Calculated properties

tetragonal Ag(XeF$_2$)$_2$(PF$_6$) (space group I4/mcm); r²SCAN + spin-orbit coupling; intrinsic a-axis conductivity normalised by the relaxation time τ at 900 K 0.00040 ×10¹⁸ per Ω m s; undoped electrical conductivity over relaxation time along the c axis at 900 K 0.00053 ×10¹⁸ per Ω m s
orthorhombic zirconium osmium silicide (ZrOsSi) (space group Pnma); HSE06 + spin-orbit coupling; intrinsic a-axis conductivity normalised by the relaxation time τ at 300 K 0.81 ×10¹⁸ per Ω m s; intrinsic a-axis conductivity normalised by the relaxation time τ at 600 K 3.0 ×10¹⁸ per Ω m s; intrinsic a-axis conductivity normalised by the relaxation time τ at 900 K 8.0 ×10¹⁸ per Ω m s; undoped electrical conductivity over relaxation time along the b axis at 300 K 0.59 ×10¹⁸ per Ω m s; undoped electrical conductivity over relaxation time along the b axis at 600 K 2.6 ×10¹⁸ per Ω m s; undoped electrical conductivity over relaxation time along the b axis at 900 K 7.3 ×10¹⁸ per Ω m s
orthorhombic barium strontium magnesium phosphide (BaSrMgP$_2$) (space group Cmc2$_1$); r²SCAN + spin-orbit coupling; intrinsic a-axis conductivity normalised by the relaxation time τ at 900 K 0.0014 ×10¹⁸ per Ω m s; undoped electrical conductivity over relaxation time along the b axis at 900 K 0.00040 ×10¹⁸ per Ω m s; undoped electrical conductivity over relaxation time along the c axis at 900 K 0.00052 ×10¹⁸ per Ω m s
trigonal TeSe$_2$ (space group P$\bar{3}$m1); HSE06 + spin-orbit coupling; intrinsic a-axis conductivity normalised by the relaxation time τ at 300 K 0.059 ×10¹⁸ per Ω m s; intrinsic a-axis conductivity normalised by the relaxation time τ at 600 K 0.90 ×10¹⁸ per Ω m s; intrinsic a-axis conductivity normalised by the relaxation time τ at 900 K 2.9 ×10¹⁸ per Ω m s; undoped electrical conductivity over relaxation time along the c axis at 300 K 0.045 ×10¹⁸ per Ω m s; undoped electrical conductivity over relaxation time along the c axis at 600 K 0.51 ×10¹⁸ per Ω m s; undoped electrical conductivity over relaxation time along the c axis at 900 K 1.4 ×10¹⁸ per Ω m s
tetragonal BiOSe (space group I4/mmm); HSE06 + spin-orbit coupling; σ/τ (undoped, 600 K) 0.0048 ×10¹⁸ per Ω m s; σ/τ (undoped, 900 K) 0.14 ×10¹⁸ per Ω m s
rhombohedral gallium telluride (GaTe) (space group R$\bar{3}$m); r²SCAN + spin-orbit coupling (remark: The undoped crystal's own electrons and holes change the coefficient by 10 μV/K or more up to 10¹⁸ per cm³ at 600 K and up to 10¹⁹ at 900 K, and the second set's often at heavier doping and lower temperature too. Those values, of which some even have their sign reversed, hang on the gap, and on giving electrons and holes the same relaxation time. r2SCAN usually makes a gap too narrow. HSE06 gives these bands a gap of 0.69 eV); intrinsic a-axis conductivity normalised by the relaxation time τ at 300 K 0.0011 ×10¹⁸ per Ω m s; intrinsic a-axis conductivity normalised by the relaxation time τ at 600 K 0.10 ×10¹⁸ per Ω m s; intrinsic a-axis conductivity normalised by the relaxation time τ at 900 K 0.59 ×10¹⁸ per Ω m s; undoped electrical conductivity over relaxation time along the c axis at 300 K 0.0026 ×10¹⁸ per Ω m s; undoped electrical conductivity over relaxation time along the c axis at 600 K 0.21 ×10¹⁸ per Ω m s; undoped electrical conductivity over relaxation time along the c axis at 900 K 1.1 ×10¹⁸ per Ω m s
Ni2In-type CaH2 (space group P63/mmc); HSE06 + spin-orbit coupling; σ/τ (undoped, 900 K) 0.00083 ×10¹⁸ per Ω m s
tetragonal CuGa$_3$As$_2$Se$_2$ (space group P$\bar{4}$m2); HSE06 + spin-orbit coupling; intrinsic a-axis conductivity normalised by the relaxation time τ at 600 K 0.00046 ×10¹⁸ per Ω m s; intrinsic a-axis conductivity normalised by the relaxation time τ at 900 K 0.018 ×10¹⁸ per Ω m s; undoped electrical conductivity over relaxation time along the c axis at 600 K 0.00042 ×10¹⁸ per Ω m s; undoped electrical conductivity over relaxation time along the c axis at 900 K 0.016 ×10¹⁸ per Ω m s
beta-PbO$_2$; r²SCAN + spin-orbit coupling (remark: The undoped crystal's own electrons and holes change the coefficient by 10 μV/K or more up to 10²⁰ per cm³ at 300 K, up to 10²¹ at 600 K and up to 10²¹ at 900 K, and the second set's often at heavier doping and lower temperature too. Those values, of which some even have their sign reversed, hang on the overlap, and on giving electrons and holes the same relaxation time. r2SCAN can close a real gap); intrinsic a-axis conductivity normalised by the relaxation time τ at 300 K 8.5 ×10¹⁸ per Ω m s; intrinsic a-axis conductivity normalised by the relaxation time τ at 600 K 15 ×10¹⁸ per Ω m s; intrinsic a-axis conductivity normalised by the relaxation time τ at 900 K 20 ×10¹⁸ per Ω m s; undoped electrical conductivity over relaxation time along the c axis at 300 K 11 ×10¹⁸ per Ω m s; undoped electrical conductivity over relaxation time along the c axis at 600 K 18 ×10¹⁸ per Ω m s; undoped electrical conductivity over relaxation time along the c axis at 900 K 24 ×10¹⁸ per Ω m s
orthorhombic CdSnSbP (space group I2$_1$2$_1$2$_1$); HSE06 + spin-orbit coupling; undoped electrical conductivity over relaxation time along the c axis at 300 K 0.0023 ×10¹⁸ per Ω m s; undoped electrical conductivity over relaxation time along the c axis at 600 K 0.11 ×10¹⁸ per Ω m s; undoped electrical conductivity over relaxation time along the c axis at 900 K 0.50 ×10¹⁸ per Ω m s
CuPS3 (space group P42/mnm); r²SCAN + spin-orbit coupling (remark: The undoped crystal's own electrons and holes change the coefficient by 10 μV/K or more up to 10¹⁸ per cm³ at 900 K, and the second set's often at heavier doping and lower temperature too. Those values hang on the gap, and on giving electrons and holes the same relaxation time. r2SCAN usually makes a gap too narrow); intrinsic a-axis conductivity normalised by the relaxation time τ at 900 K 0.0027 ×10¹⁸ per Ω m s; undoped electrical conductivity over relaxation time along the c axis at 900 K 0.00075 ×10¹⁸ per Ω m s
monoclinic barium bismuth oxide (Ba$_4$Bi$_2$O) (space group P2$_1$/m); r²SCAN + spin-orbit coupling (remark: The undoped crystal's own electrons and holes change the coefficient by 10 μV/K or more up to 10¹⁸ per cm³ at 600 K and up to 10¹⁹ at 900 K, and the second set's often at heavier doping and lower temperature too. Those values hang on the gap, and on giving electrons and holes the same relaxation time. r2SCAN usually makes a gap too narrow. HSE06 gives these bands a gap of 0.61 eV); σ$_3$/τ (undoped, 300 K) 4.6e-06 ×10¹⁸ per Ω m s; σ$_3$/τ (undoped, 600 K) 0.0055 ×10¹⁸ per Ω m s; σ$_3$/τ (undoped, 900 K) 0.071 ×10¹⁸ per Ω m s
orthorhombic calcium rhodium boride (CaRh$_2$B$_2$) (space group Fddd); HSE06 + spin-orbit coupling; undoped electrical conductivity over relaxation time along the c axis at 300 K 60 ×10¹⁸ per Ω m s; undoped electrical conductivity over relaxation time along the c axis at 600 K 64 ×10¹⁸ per Ω m s; undoped electrical conductivity over relaxation time along the c axis at 900 K 72 ×10¹⁸ per Ω m s
monoclinic AsS$_2$ (space group P2$_1$); r²SCAN + spin-orbit coupling; σ/τ (undoped, 900 K) 0.00095 ×10¹⁸ per Ω m s
monoclinic scandium tin telluride (Sc$_2$SnTe$_4$) (space group C2/m); r²SCAN + spin-orbit coupling (remark: The undoped crystal's own electrons and holes change the coefficient by 10 μV/K or more up to 10¹⁹ per cm³ at 300 K, up to 10²⁰ at 600 K and up to 10²⁰ at 900 K, and the second set's often at heavier doping and lower temperature too. Those values, of which some even have their sign reversed, hang on the gap, and on giving electrons and holes the same relaxation time. r2SCAN usually makes a gap too narrow. HSE06 gives these bands a gap of 0.27 eV); σ$_3$/τ (undoped, 300 K) 0.65 ×10¹⁸ per Ω m s; σ$_3$/τ (undoped, 600 K) 2.4 ×10¹⁸ per Ω m s; σ$_3$/τ (undoped, 900 K) 5.0 ×10¹⁸ per Ω m s
rock-salt CdS (space group Fm-3m); r²SCAN + spin-orbit coupling (remark: The undoped crystal's own electrons and holes change the coefficient by 10 μV/K or more up to 10¹⁸ per cm³ at 600 K and up to 10¹⁹ at 900 K, and the second set's often at heavier doping and lower temperature too. Those values, of which some even have their sign reversed, hang on the gap, and on giving electrons and holes the same relaxation time. r2SCAN usually makes a gap too narrow. HSE06 gives these bands a gap of 1.23 eV); σ/τ (undoped, 600 K) 0.025 ×10¹⁸ per Ω m s; σ/τ (undoped, 900 K) 0.45 ×10¹⁸ per Ω m s
orthorhombic Ag$_2$GeSiTe$_4$ (space group Fmm2); r²SCAN + spin-orbit coupling (remark: The undoped crystal's own electrons and holes change the coefficient by 10 μV/K or more up to 10¹⁸ per cm³ at 300 K, up to 10¹⁹ at 600 K and up to 10²⁰ at 900 K, and the second set's often at heavier doping and lower temperature too. Those values, of which some even have their sign reversed, hang on the gap, and on giving electrons and holes the same relaxation time. r2SCAN usually makes a gap too narrow. HSE06 gives these bands a gap of 0.41 eV); σ/τ (undoped, 300 K) 0.14 ×10¹⁸ per Ω m s; σ/τ (undoped, 600 K) 1.0 ×10¹⁸ per Ω m s; σ/τ (undoped, 900 K) 2.7 ×10¹⁸ per Ω m s
orthorhombic tantalum sulfide (Ta$_3$S$_2$) (space group Aem2); r²SCAN + spin-orbit coupling (remark: The undoped crystal's own electrons and holes change the coefficient by 10 μV/K or more up to 10²⁰ per cm³ at 300 K, up to 10²⁰ at 600 K and up to 10²¹ at 900 K, and the second set's often at heavier doping and lower temperature too. Those values hang on the overlap, and on giving electrons and holes the same relaxation time. r2SCAN can close a real gap. HSE06 gives these bands no gap); intrinsic a-axis conductivity normalised by the relaxation time τ at 300 K 8.3 ×10¹⁸ per Ω m s; intrinsic a-axis conductivity normalised by the relaxation time τ at 600 K 12 ×10¹⁸ per Ω m s; intrinsic a-axis conductivity normalised by the relaxation time τ at 900 K 14 ×10¹⁸ per Ω m s; undoped electrical conductivity over relaxation time along the b axis at 300 K 1.8 ×10¹⁸ per Ω m s; undoped electrical conductivity over relaxation time along the b axis at 600 K 2.3 ×10¹⁸ per Ω m s; undoped electrical conductivity over relaxation time along the b axis at 900 K 3.0 ×10¹⁸ per Ω m s
hexagonal BaTiSe$_3$; r²SCAN + spin-orbit coupling (remark: The undoped crystal's own electrons and holes change the coefficient by 10 μV/K or more up to 10²¹ per cm³ at 300 K, up to 10²¹ at 600 K and up to 10²¹ at 900 K, and the second set's often at heavier doping and lower temperature too. Those values, of which some even have their sign reversed, hang on the overlap, and on giving electrons and holes the same relaxation time. r2SCAN can close a real gap. HSE06 gives these bands no gap); intrinsic a-axis conductivity normalised by the relaxation time τ at 300 K 17 ×10¹⁸ per Ω m s; intrinsic a-axis conductivity normalised by the relaxation time τ at 600 K 20 ×10¹⁸ per Ω m s; intrinsic a-axis conductivity normalised by the relaxation time τ at 900 K 24 ×10¹⁸ per Ω m s; undoped electrical conductivity over relaxation time along the c axis at 300 K 62 ×10¹⁸ per Ω m s; undoped electrical conductivity over relaxation time along the c axis at 600 K 71 ×10¹⁸ per Ω m s; undoped electrical conductivity over relaxation time along the c axis at 900 K 83 ×10¹⁸ per Ω m s
orthorhombic antiperovskite Ca$_3$SiO (space group Pnma); HSE06 + spin-orbit coupling; σ/τ (undoped, 600 K) 0.013 ×10¹⁸ per Ω m s; σ/τ (undoped, 900 K) 0.18 ×10¹⁸ per Ω m s
monoclinic magnesium mercury telluride (MgHg$_2$Te$_3$) (space group Cc); HSE06 + spin-orbit coupling; σ/τ (undoped, 600 K) 0.0018 ×10¹⁸ per Ω m s; σ/τ (undoped, 900 K) 0.039 ×10¹⁸ per Ω m s
orthorhombic CaSnSeS (space group Pmm2); HSE06 + spin-orbit coupling; σ/τ (undoped, 300 K) 0.066 ×10¹⁸ per Ω m s; σ/τ (undoped, 600 K) 0.58 ×10¹⁸ per Ω m s; σ/τ (undoped, 900 K) 1.6 ×10¹⁸ per Ω m s
InTeSe3 (space group P21/m); HSE06 + spin-orbit coupling; σ$_3$/τ (undoped, 300 K) 1.0 ×10¹⁸ per Ω m s; σ$_3$/τ (undoped, 600 K) 2.3 ×10¹⁸ per Ω m s; σ$_3$/τ (undoped, 900 K) 4.2 ×10¹⁸ per Ω m s
rhombohedral Ca$_4$GeSi (space group R$\bar{3}$m); r²SCAN + spin-orbit coupling (remark: The undoped crystal's own electrons and holes change the coefficient by 10 μV/K or more up to 10¹⁹ per cm³ at 600 K and up to 10²⁰ at 900 K, and the second set's often at heavier doping and lower temperature too. Those values, of which some even have their sign reversed, hang on the gap, and on giving electrons and holes the same relaxation time. r2SCAN usually makes a gap too narrow); intrinsic a-axis conductivity normalised by the relaxation time τ at 600 K 0.017 ×10¹⁸ per Ω m s; intrinsic a-axis conductivity normalised by the relaxation time τ at 900 K 0.34 ×10¹⁸ per Ω m s; undoped electrical conductivity over relaxation time along the c axis at 600 K 0.017 ×10¹⁸ per Ω m s; undoped electrical conductivity over relaxation time along the c axis at 900 K 0.33 ×10¹⁸ per Ω m s